{"compound": "Sn7C6Si", "space_group": "R3m", "method": "r²SCAN", "volume of the conventional unit cell (hexagonal axes) [Å³]": 789.1, "number of formula units Z": 3, "volume per atom [Å³]": 18.79}
{"compound": "RuPt2NiGe4", "space_group": "Pm", "method": "PBE", "volume of the conventional unit cell (Z = 1) [Å³]": 127.9}